| Formula | Symmetry | Functional | Remark | Result |
|---|---|---|---|---|
| LaYSc2O6 | P-3m1, no. 164 | DFT-PBE | - | unit cell volume 145.2 Å³; number of atoms in the cell 10; volume per atom 14.52 Å³ |
| K2InGaF6 | R-3, no. 148 | DFT (r2SCAN) | - | cell volume (hexagonal axes) 505.5 Å³; number of formula units Z 3 |
| FeSO4 | I41/amd | DFT (r2SCAN) | - | volume of the unit cell 257.8 Å³; number of formula units Z 4; volume per atom 10.74 Å³ |
| SrCd2Sb2 | P-3m1, no. 164 | PBE0 | - | volume of the conventional unit cell (5 atoms) 153.9 Å³; volume per atom 30.79 Å³ |
| MgLaCuP2 | P3m1 | DFT-PBEsol | - | cell volume V 99.96 Å³; number of atoms in the cell 5 |
| Ru3Co2Rh3 | Pmm2 | BEEF-vdW | doubtful | volume of the conventional unit cell 107.4 Å³; number of formula units Z 1 |
| Lu7Bi8RuO32 | P1, no. 1 | B3LYP | - | unit cell volume 666.2 Å³; number of atoms in the cell 48; volume per atom 13.88 Å³ |
| Rh3Tl2Pb | P6/mmm, no. 191 | DFT (r2SCAN) | - | volume of the conventional unit cell (6 atoms) 124.6 Å³ |